First-principles data

| Crystal | Space group | Functional | Remark | Smallest HSE06-calculated vertical energy distance from the hole band to the next band near the VB edge [eV] |
|---|---|---|---|---|
| ClGa | No. 225 | DFT-HSE06 | or more | 3.00 |